First-principles data

Formula	Space group	Functional	Unit cell volume [Å³]	Number of atoms in the cell
MgAl2S4	Pmn21	r2SCAN	309.1	14